Pt6Fe5Ge (space group Immm) by r2SCAN -> shear modulus 80.7 GPa, Young's modulus 215 GPa, Poisson ratio 0.33, density 15 g/cm³, hydrostatic bulk modulus 211 GPa, universal anisotropy index 0.65
AcBr2F (space group R3m) by r2SCAN + spin-orbit coupling -> valence spin splitting 0.00 meV, conduction spin splitting 0.00 meV
AmFrS2 (space group R-3m) by r2SCAN+rVV10 -> states at the Fermi level per eV per atom of its element (Am 6d) 0.038, states at the Fermi level per eV per atom of its element (Am 5f) 1.72, states at the Fermi level per eV per atom of its element (S 3p) 0.24
MnPb3Br8 (space group C222) by r2SCAN+U+rVV10 -> net moment 0.42 μB/atom